{"compound": "Hf5Al2N3", "space_group": "#166", "method": "r2SCAN, with independent particles", "film k at 365 nm": 2.67, "refractive index n of the film at 365 nm": 2.12}
{"compound": "Sr3Ga4O9", "space_group": "P-1", "system": "(010) surface, ending in O over Ga, from the bulk band edges", "method": "DFT-r2SCAN", "surface ionization potential (IP) [eV]": 6.54}
{"compound": "Pt6Ni5Mo", "space_group": "#65", "method": "r2SCAN+SOC", "hardness parameter κ": 2.90, "upper bound on (BH)_max [kJ/m³]": 17, "spin magnetisation [T]": 0.29}
{"compound": "Al3BN4", "space_group": "#215", "system": "under 1.5 GPa pressure", "method": "r2SCAN+D4", "lowest optical phonon frequency at Γ (imaginary shown as negative) [1/cm]": 352.2, "⟨ε_∞⟩": 4.469, "long-wavelength index of refraction (isotropic average)": 2.114, "extraordinary minus ordinary refractive index": 0.000}